Calculated properties

| formula | symmetry | theory | result |
|---|---|---|---|
| Sn5O6 | No. 14 | r2SCAN+rVV10 and r2SCAN | electron Frohlich coupling 1.02; electron polaron binding 62 meV; electron polaron mass 0.73 m_e; hole Frohlich coupling 1.12; hole polaron binding 68 meV; hole polaron mass 0.94 m_e |
| MgCd2ZnSe4 | I-4 | r2SCAN+rVV10 and r2SCAN | electron Frohlich coupling 0.495; electron polaron binding 14 meV; electron polaron mass 0.15 m_e; hole Frohlich coupling 1.17; hole polaron binding 34 meV; hole polaron mass 1.0 m_e |
| InGa3O6 | No. 2 | r2SCAN | electron Frohlich coupling 1.20; electron polaron binding 83 meV; electron polaron mass 0.31 m_e; mean longitudinal polar phonon 68 meV |
| Sr(BrO3)2·H2O | No. 15 | r2SCAN | electron Frohlich coupling 5.81; mean longitudinal polar phonon 35 meV |
| β-PtO2 | No. 58 | r2SCAN | electron Frohlich coupling 0.132; electron polaron binding 8.9 meV; mean longitudinal polar phonon 68 meV |
| IrSiS | No. 4 | r2SCAN | electron Frohlich coupling 0.426; electron polaron binding 19 meV; electron polaron mass 1.7 m_e; mean longitudinal polar phonon 44 meV |
| alpha-TeO2 | P41212 | r2SCAN | electron Frohlich coupling 2.52; electron polaron binding 151 meV; electron polaron mass 1.8 m_e; hole Frohlich coupling 3.85; hole polaron binding 237 meV; hole polaron mass 6.7 m_e |
| KPO2F2 | Pnma | r2SCAN | electron Frohlich coupling 5.23; electron polaron binding 171 meV; electron polaron mass 2.5 m_e; mean longitudinal polar phonon 30 meV |
| Y3Ga5SiO14 | No. 143 | r2SCAN | electron Frohlich coupling 2.56; electron polaron binding 136 meV; electron polaron mass 0.66 m_e; mean longitudinal polar phonon 51 meV |
| BaPdF6 | No. 148 | r2SCAN | electron Frohlich coupling 10.8; hole Frohlich coupling 12.1; mean longitudinal polar phonon 26 meV |
| Na4P2Se6 | No. 64 | r2SCAN+rVV10 and r2SCAN | electron Frohlich coupling 1.27; electron polaron binding 29 meV; electron polaron mass 0.49 m_e; mean longitudinal polar phonon 23 meV |
| La6UO12 | No. 148 | r2SCAN | electron Frohlich coupling 14.8; mean longitudinal polar phonon 63 meV |